Computed values

YTi2Fe9 in R-3m was studied in r2SCAN meta-GGA, where its unit cell volume (hexagonal axes, Z = 3) equals 501.1 Å³ and its volume per atom equals 13.92 Å³.
Within DFT-LDA, Cs2Zn2Sb2SeS5 in Cm is found to have a conventional cell volume of 635.0 Å³, a number of formula units Z of 2 and a volume per atom of 26.46 Å³.
Cs1 O6 Sc1 Ti2 in Imm2, no. 44 was studied in r2SCAN meta-GGA, where its cell volume equals 603.2 Å³ and its number of atoms in the cell equals 40.
Cu1 In1 Sb1 Te4 in Imma, no. 74 was studied in HSE06 hybrid DFT, where its cell volume (28 atoms) equals 854.4 Å³.
Within GGA-PBEsol, Se1 Zn1 in P6_422, no. 181 is found to have a volume of the unit cell (Z = 3) of 121.1 Å³ and a volume per atom of 20.19 Å³.
Within GGA-PBEsol, Cl4 Cs2 Zn1 in I4/mmm, no. 139 is found to have a cell volume V of 419.1 Å³ and a number of atoms in the cell of 14.
Within r2SCAN+rVV10, ordered In0.125Al0.875Sb in F-43m, no. 216 is found to have a unit cell volume of 1908 Å³ and a number of atoms in the cell of 64.
Within r2SCAN meta-GGA, Cu1 Ga5 Ru4 in P4/mmm, no. 123 is found to have a unit cell volume of 134.3 Å³ and a number of atoms in the cell of 10.
Mn1 Pd1 Pt4 in C2/m, no. 12 was studied in GGA-PBEsol (remark: not the ground state), where its unit-cell volume (12 atoms) equals 175.8 Å³.
Within GGA-PBEsol, RbLiO in P4/nmm (remark: doubtful) is found to have a unit cell volume of 97.16 Å³ and a number of formula units Z of 2.
Al2 Ga3 N5 in I-4m2, no. 119 was studied in GGA-PBEsol, where its unit cell volume equals 220.1 Å³ and its number of formula units Z equals 2.
Within MACE-MPA-0 (machine-learned potential), ordered Zn0.75Cd0.25As2 in P-3m1, no. 164 is found to have a unit cell volume (12 atoms) of 246.9 Å³ and a volume per atom of 20.58 Å³.
Within MACE-MPA-0 (machine-learned potential), Cd1 K2 O4 Ti1 in I-4, no. 82 (remark: doubtful: it relaxed to a cell whose proportions differ from the given one's by over 8%) is found to have a unit-cell volume (16 atoms) of 297.8 Å³ and a volume per atom of 18.61 Å³.
Within BEEF-vdW, NbCu3 in P4/mmm is found to have a conventional cell volume (4 atoms) of 55.25 Å³.
Ag1 In4 La1 Mg1 in P4/mmm, no. 123 was studied in GGA-PBEsol, where its cell volume V (7 atoms) equals 172.2 Å³.
Ba1 F22 Sb2 Xe5 in Fmmm, no. 69 was studied in r2SCAN meta-GGA, where its volume of the unit cell (120 atoms) equals 2317 Å³.